Simulation summary

Task: estimate the r2SCAN result for BiRh4Te7 (R3).
Answer: cell volume V (hexagonal axes) 829.4 Å³ and number of formula units Z 3

Q: What does WC give for KCuS (Cmcm)?
A: The cell volume V is 255.0 Å³ and the number of atoms in the cell is 12.